Calculated properties

Within PBEsol, AgGaZn₂ (P4/mmm, #123) is found to have a unit cell volume of 62.12 Å³, a number of atoms in the cell of 4 and a volume per atom of 15.53 Å³.
tetragonal BaO₃Ti was studied in PBE, where its unit cell volume (5 atoms) equals 67.52 Å³.
IrLaO₆Sb (P-31c, #163) was studied in r²SCAN, where its unit cell volume equals 251.6 Å³ and its number of formula units Z equals 2.
La2(C4O4)(SO4)2·4H2O (P21/c) was studied in r2SCAN+rVV10, where its unit cell volume equals 675.2 Å³, its number of formula units Z equals 2 and its volume per atom equals 10.55 Å³.
B2 AuZn was studied in revPBE, where its unit cell volume equals 33.25 Å³, its number of atoms in the cell equals 2 and its volume per atom equals 16.62 Å³.
Within MACE-MPA-0 (machine-learned potential), CoPt₃ (I4/mmm, #139) is found to have a unit cell volume of 117.6 Å³ and a number of atoms in the cell of 8.
AsGaGeLaO₂YZn (R3m, #160) was studied in r2SCAN+rVV10, where its unit cell volume (hexagonal axes) equals 443.8 Å³ and its number of formula units Z equals 3.
Au₃Mn₂ (I4/mmm, #139) was studied in rSCAN, where its unit cell volume (10 atoms) equals 166.7 Å³ and its volume per atom equals 16.67 Å³.
InPb (R-3m) was studied in r²SCAN, where its unit cell volume (hexagonal axes) equals 174.5 Å³, its number of formula units Z equals 3 and its volume per atom equals 29.08 Å³.
Within r²SCAN, CdHgS2 (R3m) is found to have a unit cell volume (hexagonal axes) of 308.5 Å³ and a number of atoms in the cell of 12.
AsO₈PSc₂ (Cmmm, #65) was studied in SevenNet-0 (machine-learned potential), where its unit cell volume equals 246.2 Å³ and its number of formula units Z equals 2.
In₅Pd₇ (C2/m, #12) was studied in r²SCAN, where its unit cell volume (24 atoms) equals 426.0 Å³.
Within r²SCAN, elpasolite Br₆CeCs₂Li is found to have a unit cell volume of 1432 Å³, a number of atoms in the cell of 40 and a volume per atom of 35.79 Å³.
CrS (P6₃/mmc, #194) was studied in MACE-MPA-0 (machine-learned potential) (remark: not the ground state), where its unit cell volume equals 57.01 Å³ and its number of formula units Z equals 2.
Within r2SCAN+rVV10, CuLuOSe (P4/nmm, #129) is found to have a unit cell volume (Z = 2) of 124.9 Å³ and a volume per atom of 15.61 Å³.
Within HSE06, FeH₂Ti₂ (I4/mmm, #139) is found to have a unit cell volume of 92.43 Å³ and a number of atoms in the cell of 10.